DFT results

r²SCAN shifted to the HSE06 gap run on O₆ScY₃ (Cmc2₁) finished: static refractive index n(0) = 1.95, electronic dielectric constant = 3.80, index of refraction at 589 nm = 1.98, long-wavelength refractive-index anisotropy = 0.043, 589 nm birefringence = 0.047, Abbe number = 43
r²SCAN+rVV10 shifted to the HSE06 gap run on C₈H₅KO₄ (Pca2₁) finished: static refractive index n(0) = 1.71, electronic dielectric constant = 2.91, index of refraction at 589 nm = 1.74, long-wavelength refractive-index anisotropy = 0.207, 589 nm birefringence = 0.231, Abbe number = 26
r²SCAN shifted to the HSE06 gap run on TlAg2RhF8 (P2/m) finished: static refractive index n(0) = 1.91, electronic dielectric constant = 3.64, index of refraction at 589 nm = 2.16, long-wavelength refractive-index anisotropy = 0.215, 589 nm birefringence = 0.401, direct absorption onset at α = 1 μm⁻¹ = 2.11 eV
r²SCAN shifted to the HSE06 gap run on BLiS₃ (Pnma) finished: static refractive index n(0) = 2.29, electronic dielectric constant = 5.24, index of refraction at 589 nm = 2.38, long-wavelength refractive-index anisotropy = 0.159, 589 nm birefringence = 0.169, direct absorption onset at α = 1 μm⁻¹ = 2.93 eV
r²SCAN+rVV10 shifted to the HSE06 gap run on INdS (R3̄m) finished: static refractive index n(0) = 2.25, electronic dielectric constant = 5.05, index of refraction at 589 nm = 2.35, long-wavelength refractive-index anisotropy = 0.054, 589 nm birefringence = 0.067, Abbe number = 16
r²SCAN+U shifted to the HSE06 gap run on Ba₂CaO₁₄Si₄V₂ (P1) finished: static refractive index n(0) = 1.72, electronic dielectric constant = 2.96, index of refraction at 589 nm = 1.74, long-wavelength refractive-index anisotropy = 0.082, 589 nm birefringence = 0.090, Abbe number = 47
r²SCAN+U shifted to the HSE06 gap run on BaCaF₇W (P2₁/c) finished: static refractive index n(0) = 1.59, electronic dielectric constant = 2.52, index of refraction at 589 nm = 1.60, long-wavelength refractive-index anisotropy = 0.009, 589 nm birefringence = 0.008, Abbe number = 62
r²SCAN+U shifted to the HSE06 gap run on CeI₆LiRb₂ (Fm3̄m) finished: static refractive index n(0) = 1.78, electronic dielectric constant = 3.17, index of refraction at 589 nm = 1.82, Abbe number = 30, direct absorption onset at α = 1 μm⁻¹ = 4.56 eV, theoretical onset energy in excess of the band gap Eg = 0.52 eV
r²SCAN shifted to the HSE06 gap+SOC run on Ag₂BiCsS₃ (P2₁/c) finished: static refractive index n(0) = 2.90, electronic dielectric constant = 8.40, index of refraction at 589 nm = 3.40, long-wavelength refractive-index anisotropy = 0.167, 589 nm birefringence = 0.440, direct absorption onset at α = 1 μm⁻¹ = 1.64 eV
r²SCAN shifted to the HSE06 gap run on Li₂MnNpS₄ (P2/m) finished: static refractive index n(0) = 2.51, electronic dielectric constant = 6.28, index of refraction at 589 nm = 3.09, long-wavelength refractive-index anisotropy = 0.242, 589 nm birefringence = 0.781, direct absorption onset at α = 1 μm⁻¹ = 2.05 eV
r²SCAN+U shifted to the HSE06 gap run on Sr3Ca5Mn5Ti3O24 (P1) finished: static refractive index n(0) = 2.44, electronic dielectric constant = 5.94, index of refraction at 589 nm = 2.67, long-wavelength refractive-index anisotropy = 0.029, 589 nm birefringence = 0.072, direct absorption onset at α = 1 μm⁻¹ = 2.49 eV
r²SCAN shifted to the HSE06 gap run on F₉Mg₂Tl₃Zn (P3̄m1) finished: static refractive index n(0) = 1.79, electronic dielectric constant = 3.19, index of refraction at 589 nm = 1.82, long-wavelength refractive-index anisotropy = 0.000, 589 nm birefringence = 0.000, Abbe number = 34